Ba2SrTi3O9 [Cmm2], electrons by r2SCAN+SOC → highest power factor over relaxation time (300 K) 9.8 ×10¹⁰ W/(m K² s), highest power factor over relaxation time (600 K) 24 ×10¹⁰ W/(m K² s)
ordered In0.75Al0.25As [P-43m, cubic], valence-band holes by HSE06+SOC → highest power factor over relaxation time (300 K) 8.0 ×10¹⁰ W/(m K² s), highest power factor over relaxation time (600 K) 30 ×10¹⁰ W/(m K² s), highest power factor over relaxation time (900 K) 61 ×10¹⁰ W/(m K² s)
Au1 In1 S2 [P63/mmc, hexagonal], mobile electrons by HSE06+SOC → highest power factor over relaxation time (with a coefficient of at least 100 microvolt per K, 300 K) 2.4 ×10¹⁰ W/(m K² s), highest power factor over relaxation time (with a coefficient of at least 100 microvolt per K, 600 K) 21 ×10¹⁰ W/(m K² s)
ε-tantalum nitride [P-62m, hexagonal], mobile electrons by r2SCAN+SOC (remark: The undoped crystal's own electrons and holes change the coefficient by 10 μV/K or more up to 10²⁰ per cm³ at 300 K, up to 10²¹ at 600 K and up to 10²¹ at 900 K, and the second set's often at heavier doping and lower temperature too. Those values hang on the overlap, and on giving electrons and holes the same relaxation time. r2SCAN can close a real gap. HSE06 gives these bands no gap) → highest power factor over relaxation time (300 K) 0.061 ×10¹⁰ W/(m K² s), highest power factor over relaxation time (600 K) 0.39 ×10¹⁰ W/(m K² s), highest power factor over relaxation time (900 K) 1.1 ×10¹⁰ W/(m K² s)